{"compound": "cesium chromium neptunium oxide Cs₂Cr₃NpO₁₂", "space_group": "R3", "method": "DFT-r2SCAN", "density [g/cm³]": 4.70, "energy above competing phases [meV/atom]": 59, "cohesive energy [eV/atom]": 5.01}
{"compound": "ScOs₂SiC", "space_group": "Cmcm", "method": "DFT-r2SCAN", "density [g/cm³]": 10.70, "cohesive energy [eV/atom]": 6.98, "states at Fermi level [per eV per atom]": 0.436}
{"compound": "vanadium osmium antimonide V₁₄OsSb", "space_group": "C2/m", "method": "DFT-r2SCAN", "density [g/cm³]": 7.74, "energy above competing phases [meV/atom]": 38, "cohesive energy [eV/atom]": 4.90, "states at Fermi level [per eV per atom]": 1.15}
{"compound": "TiBrF3", "space_group": "P4/mmm", "method": "r²SCAN+rVV10", "density [g/cm³]": 3.36, "energy above competing phases [meV/atom]": 54, "cohesive energy [eV/atom]": 4.83}
{"compound": "Hf₆IrPbBi intermetallic", "space_group": "P6̄", "method": "DFT-r2SCAN", "density [g/cm³]": 14.20, "energy above competing phases [meV/atom]": -20, "cohesive energy [eV/atom]": 6.00, "states at Fermi level [per eV per atom]": 0.58}
{"compound": "TlBa2UO6", "space_group": "Fm-3m", "method": "r²SCAN+U", "density [g/cm³]": 8.15}
{"compound": "ordered MnCo₂Sn₀.₅Si₀.₅", "space_group": "P4/mmm", "method": "DFT-PBE", "density [g/cm³]": 8.32, "energy above competing phases [meV/atom]": 17, "cohesive energy [eV/atom]": 4.69, "states at Fermi level [per eV per atom]": 0.34}
{"compound": "rhombohedral K2LiAlF6", "space_group": "R-3m", "method": "DFT-r2SCAN", "density [g/cm³]": 3.04, "energy above competing phases [meV/atom]": -37, "cohesive energy [eV/atom]": 4.70, "experiment": "K2LiAlF6 (high-temperature form, P3m1): density 2.996 g/cm³ (single crystal, directly measured density)"}